Simulation summary

Sr2FeGaAsO3 in P4/nmm | DFT (r2SCAN) | volume of the conventional unit cell 245.6 Å³ | number of atoms in the cell 16
dolomite-type B$_2$O$_6$SnSr in R-3 | DFT-PBEsol | unit cell volume (hexagonal axes, 30 atoms) 357.7 Å³ | volume per atom 11.92 Å³
ordered WTiS$_{0.5}$Se$_{3.5}$ in Pm | DFT (LDA) | cell volume V (12 atoms) 235.5 Å³
AgTa$_2$ in P-3m1 | DFT-PBEsol | unit cell volume (3 atoms) 52.58 Å³
Nb2CuGe in P4/mmm | MACE-MPA-0 (machine-learned potential) | unit cell volume 62.54 Å³ | number of formula units Z 1
Br$_4$KTl$_3$ in Cmmm | r2SCAN+rVV10 | volume of the conventional unit cell 572.2 Å³ | number of formula units Z 2
Ba2PtNiO6 in Fm-3m | PET-OMat-S (machine-learned potential) | volume of the unit cell (Z = 4) 546.1 Å³ | volume per atom 13.65 Å³
Ra3Fe3TaSi2O14 in P321 | r2SCAN+U | volume of the conventional unit cell 348.2 Å³ | number of formula units Z 1
AgIn$_2$ in I4/mcm | rev-vdW-DF2 | unit-cell volume (Z = 4) 302.2 Å³ | volume per atom 25.18 Å³
Na2BaSiSe4 in I-42m | hybrid DFT (HSE06) | unit cell volume (16 atoms) 451.9 Å³
VCd12 in Im-3 | DFT (r2SCAN) | volume of the unit cell 568.2 Å³ | number of formula units Z 2
GaP in R-3m | DFT (r2SCAN) | cell volume V (hexagonal axes) 244.0 Å³ | number of formula units Z 6
Al2PAs in P3m1 | DFT-PBEsol | unit cell volume 259.9 Å³ | number of formula units Z 3
Cd$_8$Hg$_7$S$_8$Se$_8$Ta in P1 | r2SCAN+rVV10 | cell volume 866.9 Å³ | number of formula units Z 1
Bi$_4$S$_3$Se$_3$ in P2$_1$/m | r2SCAN+rVV10 | conventional cell volume 531.4 Å³ | number of formula units Z 2
Cu$_2$LaMg in Fm-3m | r2SCAN-L | unit-cell volume (Z = 4) 326.4 Å³
BaSrZrSnO6 in Pmmm | SevenNet-0 (machine-learned potential) | unit cell volume (10 atoms) 146.9 Å³
orthorhombic F$_3$Y | rev-vdW-DF2 | unit cell volume 193.3 Å³ | number of atoms in the cell 16
Sn3SSeTe in Cm | hybrid DFT (HSE06) | unit cell volume (12 atoms) 344.3 Å³
Be$_3$Cu in C2/m | PET-OMat-S (machine-learned potential) | cell volume V 140.7 Å³ | number of atoms in the cell 16
CoMgSn$_2$ in Cmcm | DFT (LDA) | volume of the conventional unit cell (16 atoms) 295.3 Å³
O$_3$PbTi in R3m | hybrid DFT (HSE06) | unit cell volume (hexagonal axes) 187.2 Å³ | number of formula units Z 3
Ti2MoPd in P4/mmm | revTPSS | conventional cell volume (4 atoms) 61.68 Å³
CdO$_3$Sr$_2$ in P-3m1 | r2SCAN+rVV10 | conventional cell volume 92.40 Å³ | number of formula units Z 1
Ba$_2$IIn in Cmcm | r2SCAN+rVV10 | cell volume V 675.7 Å³ | number of formula units Z 4 | volume per atom 42.23 Å³
AlGaP$_2$Se$_8$ in C2 | DFT (r2SCAN) | unit-cell volume 638.2 Å³ | number of formula units Z 2
O$_6$Pb$_2$SnTi in P4mm | DFT (LDA) | cell volume V 127.9 Å³ | number of formula units Z 1
AlAsGaN in P3m1 | MACE-MPA-0 (machine-learned potential) | unit cell volume 64.72 Å³ | number of formula units Z 1
Li$_2$SnTe$_4$Tl$_2$ in Fmm2 | r2SCAN+rVV10 | cell volume 1085 Å³ | number of atoms in the cell 36
SnGe2Si in I-42d | hybrid DFT (HSE06) | volume of the conventional unit cell 394.7 Å³ | number of formula units Z 4
AgCaS$_3$Y in Cmcm | DFT (r2SCAN) | volume of the conventional unit cell 527.5 Å³ | number of formula units Z 4 | volume per atom 21.98 Å³
Au$_4$SbSn$_3$ in Pmm2 | MS0 | unit cell volume 170.8 Å³ | number of formula units Z 1